At the MACE-MPA-0 (machine-learned potential) level, diamond cubic Sn shows a unit cell volume (8 atoms) of 286.4 Å³ and a volume per atom of 35.79 Å³.
At the r²SCAN+rVV10 level, tetragonal Eu4As2O in #139 shows a unit cell volume (14 atoms) of 351.1 Å³.